{"compound": "SrCu6As2", "space_group": "P4/mmm, #123", "method": "PET-OMAD-S (machine-learned potential)", "bulk modulus [GPa]": 74}
{"compound": "MgZrRuSn", "space_group": "F-43m, #216", "method": "r2SCAN shifted to the HSE06 gap", "static index of refraction (electronic only)": 4.34, "ε_inf": 18.9, "index of refraction at 589 nm": 6.23, "photon energy hν at the 1 per micron onset of direct absorption [eV]": 1.51, "theoretical energy difference ΔE (absorption onset minus band gap) [eV]": 0.20, "photon energy hν at the 10 per micron onset of direct absorption [eV]": 2.10}
{"compound": "Ca2Pt7Al12", "space_group": "P-6, #174", "method": "r2SCAN meta-GGA", "absorption cross section per unit volume of a small sphere in water from 400 to 700 nm [μm²/μm³]": 19, "absorption cross section per unit volume of a small sphere in water from 700 to 1350 nm [μm²/μm³]": 4.4}
{"compound": "Rb5CoO2Se", "space_group": "P4/mmm", "method": "r2SCAN+rVV10", "mean Co spin moment together with the spin it induces in its surroundings [μB]": 2}
{"compound": "CaZr4Rh5", "space_group": "P4/mmm, #123", "method": "r2SCAN meta-GGA", "average net Bader charge per Ca atom [e]": 1.31, "average net Bader charge per Zr atom [e]": 1.61, "average net Bader charge per Rh atom [e]": -1.55}
{"compound": "C8H17N5O5Zn", "space_group": "C2, #5", "method": "r2SCAN+rVV10 shifted to the HSE06 gap", "principal index of refraction at λ = 589 nm with vibration direction 20° from c": 1.56, "index of refraction along b at a wavelength of 589 nm": 1.65, "principal refractive index at 589 nm (19° from a)": 1.67}
{"compound": "AgHg2GaTe4(102) surface", "space_group": "I-42m, #121", "method": "r2SCAN+rVV10", "γ_surf [J/m^2]": 0.34}
{"compound": "calcium metagermanate perovskite", "space_group": "Pnma, #62", "system": "Ge_i", "method": "r2SCAN with HSE06 band edges", "remark": "further charges may be stable", "300 K emission peak width (FWHM) for capture of a VBM hole by the +2 charge state [eV]": 0.71}
{"compound": "C18H24N10O12Zn", "space_group": "P-1, #2", "method": "r2SCAN+rVV10", "average net Bader charge per Zn atom [e]": 1.45, "average net Bader charge per C atom [e]": 0.54, "average net Bader charge per O atom [e]": -1.27, "average net Bader charge per N atom [e]": -0.59, "average net Bader charge per H atom [e]": 0.42}
{"compound": "Cr2Mo5", "space_group": "C2/m, #12", "method": "MACE-MPA-0 (machine-learned potential)", "cell volume per atom [Å3/atom]": 14.7}
{"compound": "Ag2Al2SeS3", "space_group": "C2", "system": "Se vacancy", "method": "r2SCAN with HSE06 band edges", "zero-phonon line (ZPL) for hole capture at q = -1 [eV]": 2.32, "Franck–Condon shift for hole capture at charge -1 [eV]": 0.34, "mean energy of the phonons coupled to hole capture by a centre of charge -1 [meV]": 31, "lower bound on the Huang–Rhys factor S for hole capture in charge state -1": 11.0, "classical hole capture barrier from the configuration coordinate diagram (initial charge -1) [eV]": 2.88, "photoluminescence peak energy for radiative recombination of a valence-band hole with the defect in charge state -1 [eV]": 1.98}
{"compound": "3R-YCuO2", "system": "(0001) plane strained biaxially by +2.4%", "method": "GGA-PBEsol", "lowest ω_opt(Γ) (< 0 if imaginary) [cm-1]": 122.0, "κ_L (⊥ c, 300 K) [W/m-K]": 13.98}
{"compound": "K2Li(NH2)3", "space_group": "P4_2/m, #84", "method": "r2SCAN meta-GGA", "bulk modulus [GPa]": 20}
{"compound": "Sc7Zr2S11", "space_group": "P-1, #2", "method": "r2SCAN+rVV10", "average potential for lithium uptake down to 0.05 V [V]": 0.29, "specific capacity Q for Li at potentials ≥ 0.05 V [mAh/g]": 694, "relative volume change upon reaction with lithium down to 0.05 V [%]": 89}
{"compound": "Na2PdO2", "space_group": "Immm", "system": "V on Pd's site, in the growth that favours it most", "method": "r2SCAN with HSE06 band edges", "E_form (E_F at midgap) [eV]": 4.62}
{"compound": "Tl2Rh2SnS6", "space_group": "P-31m, #162", "method": "r2SCAN meta-GGA", "energy separation between the two highest valence bands [eV]": 0.00}
{"compound": "Zr2VS2Se4", "space_group": "P3m1, #156", "method": "r2SCAN+D3(BJ)", "cell volume per atom [Å3/atom]": 22.9}
{"compound": "Na2Ga2GeSe6", "space_group": "Fdd2, #43", "method": "r2SCAN+rVV10 shifted to the HSE06 gap", "index of refraction along a at a wavelength of 589 nm": 2.50, "index of refraction along b at a wavelength of 589 nm": 2.49, "refractive index n_c at 589 nm": 2.47}
{"compound": "SrB2O4", "space_group": "P21/c", "method": "r2SCAN meta-GGA", "11 component of the elastic stiffness tensor in Voigt notation [GPa]": 173, "12 component of the elastic stiffness tensor in Voigt notation [GPa]": 76.1, "13 component of the elastic stiffness tensor in Voigt notation [GPa]": 73.7, "22 component of the elastic stiffness tensor in Voigt notation [GPa]": 260, "23 component of the elastic stiffness tensor in Voigt notation [GPa]": 59.3, "33 component of the elastic stiffness tensor in Voigt notation [GPa]": 247}
{"compound": "La2Fe3IrGe4", "space_group": "P-4m2, #115", "method": "r2SCAN meta-GGA", "formation energy per atom [eV atom⁻¹]": -0.54}
{"compound": "P63/mmc Ti(10-11) on F-43m CdS(110)", "method": "r2SCAN+rVV10", "shortest distance across the interface [Å]": 2.31, "interfacial dipole energy [eV]": -0.831}
{"compound": "Ti5C4O(001) surface", "space_group": "Immm, #71", "system": "7.6 Å thick film", "method": "HSE06 hybrid DFT", "theoretical band gap E_g [eV]": 0.00}
{"compound": "CsCl-type cobalt monosilicide", "system": "sheared by +6.75% between the [001] and [110] axes", "method": "HSE06 hybrid DFT", "density of states N(E) averaged over approximately E_F ± 0.2 eV [states/eV per atom]": 0.119, "spin polarization P close to the Fermi level [%]": 46.85, "largest atomic spin magnetic moment [μB]": 1.102, "E(ε) − E(0) [meV atom⁻¹]": 12.41, "shearing stress [GPa]": 5.338}
{"compound": "K2GeSe3", "space_group": "P-1, #2", "system": "Al_Ge", "method": "HSE06 hybrid DFT", "remark": "further charges may be stable", "trap level E_t − E_v (1+/0) [eV]": 0.64, "trap depth E_c − E_t (1+/0) [eV]": 2.02, "trap level E_t − E_v (0/1-) [eV]": 0.69, "trap depth E_c − E_t (0/1-) [eV]": 1.97}
{"compound": "LiScO2 (lithium scandium oxide)", "space_group": "I4_1/amd, #141", "system": "F_O", "method": "r2SCAN with HSE06 band edges", "remark": "further charges may be stable", "300 K emission peak width (FWHM) for capture of a VBM hole by the 0 charge state [eV]": 0.62}
{"compound": "Ce6Cu2ZrO16", "space_group": "Fddd, #70", "method": "r2SCAN+U", "maximum local magnetic moment [μB]": 0.61, "magnetization [T]": 0.00, "FM stabilisation energy against the most favourable competing order [meV per magnetic atom]": -1}
{"compound": "rutile SnO2", "space_group": "P42/mnm", "system": "F on O's site next to Zn on Sn's site", "method": "HSE06 hybrid DFT", "binding energy E_b ((F_O-Zn_Sn)• from F_O• + Zn_Sn×, isolated defects minus complex) [eV]": 0.72, "binding energy E_b ((F_O-Zn_Sn)× from F_O• + Zn_Sn′, isolated defects minus complex) [eV]": 1.20, "binding energy E_b ((F_O-Zn_Sn)′ from F_O• + Zn_Sn′′, isolated defects minus complex) [eV]": 1.46}
{"compound": "BaSrAsI", "space_group": "R3m, #160", "system": "(11-20) plane strained biaxially by -1.6%", "method": "DD-RSH-CAM", "theoretical smallest direct gap [eV]": 2.474}
{"compound": "CaYCuTeSe2", "space_group": "Cmcm", "system": "Se on Te's site, in the growth that favours it most", "method": "r2SCAN+rVV10 with HSE06 band edges", "E_form (E_F at midgap) [eV]": 0.12}
{"compound": "Sc3Fe7Ga2", "space_group": "R-3m, #166", "method": "r2SCAN meta-GGA", "net magnetization [Bohr magnetons per atom]": 1.09}
{"compound": "RuCuGa2", "space_group": "P4/mmm, #123", "method": "PET-OMAD-S (machine-learned potential)", "remark": "without LO-TO splitting", "highest Γ-point phonon frequency [cm-1]": 241}
{"compound": "Sn5GeSi3C3", "space_group": "Cm", "method": "r2SCAN+SOC", "density of states N(E) averaged over approximately E_F ± 0.4 eV [states/eV per atom]": 0.088}